DFT results

GaSe (space group C2/m) by r2SCAN+rVV10 => hole density of states mass 1.4 m_e, effective density of valence states at 300 K 4.1e+19 per cm³, distance to the next valence band 0.09 eV
C20H32Ag2N6O6P2 (space group No. 2) by r2SCAN+rVV10 => hole density of states mass 3.9 m_e, effective density of valence states at 300 K 2e+20 per cm³, distance to the next valence band 0.10 eV